| formula | space group | theory | remark | result |
|---|---|---|---|---|
| LaNiGa3 | I-4m2 | rMS-RPBEl | - | unit-cell volume (10 atoms) 186.0 Å³ |
| Mo<sub>3</sub>TaTi<sub>2</sub> | #139 | hybrid DFT (HSE06) | - | unit-cell volume 381.0 Å³; number of formula units Z 4 |
| NaI | Fm-3m | DFT-PBE | - | unit-cell volume (Z = 4) 279.2 Å³ |
| ThCr2Si2-type As<sub>2</sub>BaPd<sub>2</sub> | - | vdW-DF2 | - | unit-cell volume (Z = 2) 242.4 Å³ |
| MgCuAgI4 | I-4 | hybrid DFT (HSE06) | - | unit-cell volume 508.5 Å³; number of formula units Z 2; volume per atom 36.32 Å³ |
| MoN<sub>2</sub>Zr | #187 | DFT (r2SCAN) | - | unit-cell volume (Z = 1) 44.48 Å³ |
| hcp gadolinium | #194 | rVV10 | - | unit-cell volume 65.10 Å³; number of atoms in the cell 2 |
| Fe<sub>2</sub>Ru<sub>9</sub>Zn | #123 | DFT (r2SCAN) | doubtful | unit-cell volume (Z = 1) 160.8 Å³; volume per atom 13.40 Å³ |
| Pb<sub>2</sub>SSe | #129 | CHGNet 0.3.0 (machine-learned potential) | - | unit-cell volume 230.0 Å³; number of formula units Z 2 |
| Pd<sub>2</sub>Sc<sub>3</sub>Zn<sub>3</sub> | #189 | PET-OMAD-S (machine-learned potential) | - | unit-cell volume (8 atoms) 140.3 Å³ |
| Cd<sub>3</sub>Mg<sub>2</sub>S<sub>5</sub> | #160 | DFT (LDA) | - | unit-cell volume (hexagonal axes) 704.7 Å³; number of formula units Z 3 |
| Pb4SeS3 | R-3m | r2SCAN+rVV10 | - | unit-cell volume (hexagonal axes) 645.4 Å³; number of formula units Z 3 |